Computed values

Formula; Symmetry; Method; Principal EFG component Vzz at the Ag site [×10²¹ V/m²]; Ag quadrupolar asymmetry parameter ηQ; Principal EFG component Vzz at the Sb site [×10²¹ V/m²]; Sb quadrupolar asymmetry parameter ηQ; Magnitude of e²qQ/h at the Sb site [MHz]; Highest Sb NQR frequency [MHz]
AgSn2SbTe4; P2/m, no. 10; r²SCAN+rVV10; 0.32; 0.87; -1.48; 0.20; 19.4; 5.78